{"formula": "rhombohedral Hg7S4Se3", "sg": "No. 160", "xc": "PBEsol", "cell volume V (hexagonal axes) [Å³]": 1126, "number of formula units Z": 3}
{"formula": "ThCr2Si2-type BaRu2As2", "sg": "I4/mmm", "xc": "r²SCAN", "unit cell volume (Z = 2) [Å³]": 215.0}
{"formula": "monoclinic Ce2UPu3P6", "sg": "No. 12", "xc": "r²SCAN", "unit cell volume (24 atoms) [Å³]": 578.4}
{"formula": "trigonal Ga2NP", "sg": "No. 156", "xc": "HISS", "conventional cell volume (Z = 2) [Å³]": 122.1}
{"formula": "HgSn4S5", "sg": "I4/mmm", "xc": "PBE", "unit cell volume [Å³]": 495.3, "number of formula units Z": 2}
{"formula": "cubic Hf3TiN4", "sg": "No. 221", "xc": "PET-OMat-S (machine-learned potential)", "conventional cell volume [Å³]": 89.84, "number of formula units Z": 1}
{"formula": "tetragonal Pb3HfTi2O9", "sg": "No. 99", "xc": "LDA+U", "cell volume [Å³]": 189.1, "number of atoms in the cell": 15, "volume per atom [Å³]": 12.61}
{"formula": "trigonal LaNiO6I", "sg": "No. 149", "xc": "BLYP", "volume of the unit cell (9 atoms) [Å³]": 132.8}
{"formula": "cubic ScAuPtZn", "sg": "No. 216", "xc": "MS1", "unit cell volume (Z = 4) [Å³]": 263.0}
{"formula": "tetragonal MnFe2PdPt2", "sg": "No. 99", "xc": "HSEsol", "remark": "not the ground state", "unit cell volume [Å³]": 84.83, "number of formula units Z": 1}
{"formula": "hexagonal Ag4Pt2GaSi", "sg": "No. 187", "xc": "PET-OMAD-S (machine-learned potential)", "unit cell volume (8 atoms) [Å³]": 134.0}
{"formula": "CuAu-I-type GaAs0.5Sb0.5", "xc": "r²SCAN", "volume of the conventional unit cell (4 atoms) [Å³]": 102.9}
{"formula": "monoclinic MgSbS2I", "sg": "No. 12", "xc": "PET-OMat-S (machine-learned potential)", "cell volume V [Å³]": 521.1, "number of atoms in the cell": 20}
{"formula": "tetragonal ordered Hg0.5Cd0.25Zn0.25Te", "sg": "No. 82", "xc": "PET-OMAD-S (machine-learned potential)", "cell volume V [Å³]": 523.7, "number of atoms in the cell": 16, "volume per atom [Å³]": 32.73}
{"formula": "RhPt", "sg": "P4/mmm", "xc": "r2SCAN+rVV10", "unit-cell volume (2 atoms) [Å³]": 28.87}
{"formula": "tetragonal Hf4NiSb", "sg": "No. 124", "xc": "HSE06", "conventional cell volume [Å³]": 242.2, "number of formula units Z": 2}